Simulation summary

With r2SCAN, we obtain for HgZnPdF6 in P-31c a ΔEf of -1.83 eV/atom.
Calculations on Zr6Rh7Ga16 in Fm-3m, no. 225 with PBEsol yield a ΔEf of -0.70 eV/atom.
With r2SCAN, we obtain for MoCr10C3 in Fm-3m a ΔEf of 0.10 eV/atom.
Calculations on KNa5Br6 in C2/m, no. 12 with r²SCAN+rVV10 yield a ΔEf of -1.82 eV/atom.
With r²SCAN+D3(BJ), we obtain for Ca2CdBr6 in C2/m, no. 12 a ΔEf of -2.08 eV/atom.
With r2SCAN, we obtain for HfZrZnAl in I-4m2, no. 119 a ΔEf of -0.33 eV/atom.
With r2SCAN, we obtain for Li4GaAl3O8 in R-3m a ΔEf of -2.76 eV/atom.
With r2SCAN, we obtain for double hexagonal close-packed elemental cerium in P6_3/mmc, no. 194 a ΔEf of 0.07 eV/atom.
With r²SCAN+rVV10, we obtain for CuZn2GaS4 in I-42m, no. 121 a ΔEf of -0.84 eV/atom.
Calculations on Zn2Cd2S3Se in Pmm2, no. 25 with HSE06 yield a ΔEf of -0.82 eV/atom.
With PBEsol, we obtain for Na2SnSeTe in P21/m a ΔEf of -0.69 eV/atom.
With PET-OMat-S (machine-learned potential), we obtain for BaInAlGe2 in P3m1 a ΔEf of -0.31 eV/atom.
With r2SCAN, we obtain for Gd6Al2SiS14 in P3, no. 143 a ΔEf of -1.93 eV/atom.
With r2SCAN, we obtain for Mg6In2Al in P-62m a ΔEf of -0.09 eV/atom.
With PBEsol, we obtain for V4Mo3Fe in P4/mmm, no. 123 a ΔEf of -0.12 eV/atom.
With r2SCAN, we obtain for Ba3Sb2P in P-62m, no. 189 a ΔEf of -1.22 eV/atom.
Calculations on Sb2STe2 in P2/m, no. 10 with HSE06+D3(BJ) (remark: doubtful: it includes the strain energy of another functional's geometry) yield a ΔEf of -0.13 eV/atom.
Calculations on BaCdSe2 in P6_3/mmc, no. 194 with SG4 yield a ΔEf of -1.17 eV/atom.
With rSCAN, we obtain for Hg2Zn2SeTe3 in P-4m2, no. 115 (remark: doubtful: it includes the strain energy of another functional's geometry) a ΔEf of -0.40 eV/atom.
With MACE-MPA-0 (machine-learned potential), we obtain for ZrSn in Cmcm a ΔEf of -0.46 eV/atom.
With r2SCAN, we obtain for Ga2SiN3 in P-3m1, no. 164 a ΔEf of -0.70 eV/atom.
With PET-OMat-S (machine-learned potential), we obtain for Lu2Co3NiSi4 in C222, no. 21 a ΔEf of -0.81 eV/atom.
Calculations on AuRhTe4 in C2/m, no. 12 with r²SCAN+rVV10 yield a ΔEf of -0.28 eV/atom.
Calculations on SrDy3Si4 in Pmn21 with r²SCAN+rVV10 yield a ΔEf of -0.81 eV/atom.